[r2SCAN+rVV10] Ba6SeS3Br2 in C2/m: Br 4p orbital occupancy per atom = 5.8, centroid of the occupied Br 4p PDOS (EF = 0) = -6.27 eV
[DFT (r2SCAN)] barium iridium oxide (Ba2Ir3O9) in I23, antimony at the iridium position (Sb_Ir), 1/6 substitution (remark: doubtful): ΔE_sub = -2.50 eV
[r2SCAN shifted to the HSE06 gap] Re3CsO6F10 in P-1: direct absorption onset at α = 1 μm⁻¹ = 5.27 eV, calculated absorption onset energy minus bandgap = 0.29 eV, direct absorption onset at α = 10 μm⁻¹ = 6.01 eV, linear absorption coefficient (direct transitions, 589 nm) = 0.00 per μm, maximum theoretical PV efficiency for a 0.5-micrometer-thick absorber (direct absorption only) = 0.0 %
[DFT (r2SCAN)] strontium copper gallium fluoride (SrCu2GaF8) in P-1: m(Cu) = 0.43 μ_B